DFT results

| compound | method | remark | unrelaxed work of separation [J/m²] | spacing [Å] | work function of the contact [eV] | change of vacuum level on adding the sheet [eV] |
|---|---|---|---|---|---|---|
| Ti(0001)/ML WSSe (S side down) | r2SCAN+rVV10 | the sheet didn't stay whole | 2.31 | 2.01 | 4.66 | -0.646 |